First-principles data

- Y2Rh2Cu in Immm: r2SCAN bulk modulus 117 GPa
- (001) NdOs2Si2 surface in I4/mmm, outermost layer Si, subsurface 2 Os: r2SCAN work function 4.89 eV
- AgScPuS4 in Imma: r2SCAN distance to the next valence band of its spin 0.22 eV
- Pm-3m Sr3SnO(100) on P42/nmc ZrO2(001): r2SCAN+rVV10 with HSE06 band edges (remark: this method failed a lab check: a barrier's change between two metals on one substrate) electron barrier 0.82 eV, hole barrier 4.87 eV
- AgCoIrF6 in P-31c: r2SCAN+U elastic constant (C11) 99.7 GPa, elastic constant (C12) 64.3 GPa, elastic constant (C13) 46.9 GPa, elastic constant (C33) 46.3 GPa, elastic constant (C44) 16.4 GPa, elastic constant (C15) 3.7 GPa
- (101) Ta3Pd2 surface in I4/mmm, outermost layer Ta, subsurface Pd, Ta and Ta and, on the other side, outermost layer Pd, subsurface Ta and Ta: r2SCAN mean surface energy 2.74 J/m², mean tensile surface stress averaged over directions 2.5 N/m
- Sc2ZnGe2 in P4/mbm: r2SCAN electrons per atom (filled shells, Ge 4p) 3.3, band centre from the Fermi level (filled shells, Ge 4p) -3.34 eV
- PtSnS4 in C2/m: r2SCAN+rVV10 highest phonon frequency 345 cm-1, mean phonon frequency 235 cm-1, Debye temperature of the mean phonon frequency 452 K, widest phonon gap 26 cm-1, zero point energy 43.8 meV/atom, isochoric specific heat at 298 K 0.300 J/(g K)
- Na4CaSi2Se6 in C2: HSE06 calculated least direct gap 3.72 eV, calculated band gap with spin-orbit coupling 3.67 eV
- Rb2Na4Co2O5 in P42/mnm: r2SCAN+U energy above hull 0.0 meV/atom, density 3.64 g/cm³
- AlB4P3As2 in R3m: PET-OMAD-S (machine-learned potential) lowest optical phonon at the zone centre (negative if imaginary) 82.05 cm⁻¹
- SrZrSb in I4/mmm, (001) biaxial strain, ε = +1.2%: r2SCAN volume 30.2 Å³/atom